First-principles data

| Compound | Space group | Functional | Energy above the hull (EAH) [meV per atom] | Cohesive energy E_c [eV atom⁻¹] | Density of states at the Fermi level [per eV per atom] | γ_band [mJ/(mol K²)] | ρ_calc [g/cm3] |
|---|---|---|---|---|---|---|---|
| SrRh3Cu2 | P6/mmm | r2SCAN meta-GGA | 31 | 4.43 | 0.58 | 8.22 | 8.70 |